Calculated properties

crystal & symmetry & theory & average nearest-neighbor distance around Ag (CN = 4) [Å] \\
\hline
Ag1 Cu1 Hg1 Se2 Si1 Te2 & Aem2, orthorhombic & r²SCAN & 2.765 \\